Calculated properties

crystal	space group	method	result
Mg6P3Br2Cl	R32	PBEsol	unit cell volume (hexagonal axes) 850.1 Å³; number of formula units Z 3; volume per atom 23.61 Å³
WMoSe2Te2	Pm, no. 6	PET-OMat-S+D3(BJ) (machine-learned potential)	unit-cell volume (6 atoms) 135.0 Å³